Calculated properties

Within DFT-PBEsol, hexagonal ZrCo₃B₂ [P6/mmm] is found to have a unit cell volume of 60.18 Å³ and a number of atoms in the cell of 6.

rhombohedral Mg₂₃RuMo₈O₄₈ [R3] was studied in DFT-HSE06, where its volume of the conventional unit cell (hexagonal axes, Z = 3) equals 2506 Å³ and its volume per atom equals 10.44 Å³.

Within DFT-PBEsol, rhombohedral TiVC₂ [R3̄m] is found to have a unit-cell volume (hexagonal axes) of 111.9 Å³ and a number of atoms in the cell of 12.

Within DFT-r2SCAN, monoclinic NbBr₅ [C2/m] is found to have a volume of the conventional unit cell of 814.6 Å³ and a number of atoms in the cell of 24.

orthorhombic In₃GaP₃Sb [Pmm2] was studied in PET-OMat-S (machine-learned potential), where its unit cell volume (8 atoms) equals 216.6 Å³.

monoclinic Mn₅VO₈ [C2/m] was studied in r²SCAN+U, where its unit cell volume equals 648.5 Å³, its number of formula units Z equals 4 and its volume per atom equals 11.58 Å³.

orthorhombic LiB₂N₂ [Immm] was studied in DFT-r2SCAN, where its cell volume V (Z = 4) equals 193.8 Å³.

Within DFT-HSE06, cubic MgScIrNi [F4̄3m] is found to have a cell volume V of 243.2 Å³ and a number of formula units Z of 4.

orthorhombic Cd₂BeO₃ [Cmc2₁] was studied in DFT-r2SCAN, where its unit cell volume equals 289.2 Å³ and its number of formula units Z equals 4.

monoclinic SiGe₅N₈ [Pm] was studied in PET-OMAD-S (machine-learned potential), where its volume of the conventional unit cell equals 168.5 Å³ and its number of formula units Z equals 1.

Within DFT-r2SCAN, triclinic LiMoS₂ [P1̄] is found to have a unit cell volume (16 atoms) of 246.6 Å³.

trigonal ordered Cd₀.₅Zn₀.₅Te [P3m1] was studied in DFT-PBEsol, where its cell volume V equals 124.0 Å³ and its number of atoms in the cell equals 4.

Within Stillinger-Weber (force field), orthorhombic CdZn₃Se₃Te [Imm2] is found to have a unit cell volume of 813.4 Å³, a number of atoms in the cell of 32 and a volume per atom of 25.42 Å³.

rhombohedral Mg₂LaTaO₆ [R3̄] was studied in DFT-r2SCAN, where its unit cell volume (hexagonal axes) equals 385.2 Å³ and its number of atoms in the cell equals 30.

Within GFN1-xTB (tight binding), trigonal WMoSe₄ [P3̄m1] is found to have a cell volume of 231.9 Å³ and a number of formula units Z of 2.

tetragonal RuIrSn₆ [P4/n] was studied in DFT-r2SCAN, where its cell volume V equals 1437 Å³ and its number of formula units Z equals 8.

Within r²SCAN+U, Sr2CoGaO5 [Pbam] is found to have a cell volume of 451.1 Å³, a number of atoms in the cell of 36 and a volume per atom of 12.53 Å³.

monoclinic Cu₃I₂Cl [C2/m] was studied in r²SCAN+rVV10, where its volume of the unit cell (Z = 4) equals 585.1 Å³.

rhombohedral PbSc₂I₂ [R3̄m] was studied in r²SCAN+rVV10, where its unit cell volume (hexagonal axes, 15 atoms) equals 465.8 Å³.

Within MACE-MPA-0 (machine-learned potential), monoclinic Cu₄SnSiS₆ [Cm] is found to have a unit-cell volume of 458.9 Å³ and a number of atoms in the cell of 24.

rhombohedral ThCo₃ [R3̄m] was studied in PET-OMat-S (machine-learned potential), where its unit cell volume (hexagonal axes, 36 atoms) equals 532.1 Å³ and its volume per atom equals 14.78 Å³.

Within PET-MAD-S 1.6 (machine-learned potential), ZnTiGa2 [P4/mmm] is found to have a unit cell volume of 59.77 Å³, a number of formula units Z of 1 and a volume per atom of 14.94 Å³.

hexagonal SrLiAs [P6̄m2] was studied in PET-OMat-S (machine-learned potential), where its conventional cell volume equals 73.35 Å³ and its number of formula units Z equals 1.

Within DFT-PBEsol, tetragonal Li₂PdH₄ [I4/mmm] is found to have a unit cell volume (14 atoms) of 126.8 Å³.

Within PET-OMAD-S (machine-learned potential), orthorhombic Ag₂GaAlTe₄ [Fmm2] is found to have a unit cell volume (32 atoms) of 963.2 Å³.

Within PET-OMAD-S (machine-learned potential), In2CTe [R-3m] is found to have a unit-cell volume (hexagonal axes) of 238.8 Å³ and a number of atoms in the cell of 12.

orthorhombic Ni₂Al [Cmc2₁] was studied in DFT-r2SCAN, where its unit cell volume equals 139.6 Å³ and its number of formula units Z equals 4.

Within DFT-r2SCAN, wurtzite AlSb is found to have a cell volume (4 atoms) of 117.9 Å³.

Within DFT-r2SCAN, trigonal MoAlGe [P3₂12] is found to have a conventional cell volume of 134.3 Å³ and a number of atoms in the cell of 9.

tetragonal BiOCl was studied in DFT-r2SCAN, where its volume of the unit cell (Z = 2) equals 115.0 Å³.

tetragonal ZrMoS₈ [P422] was studied in DFT-PBE, where its volume of the unit cell equals 192.9 Å³ and its number of formula units Z equals 1.

MgZn2O3 [P3m1] was studied in r²SCAN+D3(BJ)-ATM, where its volume of the conventional unit cell (6 atoms) equals 70.31 Å³.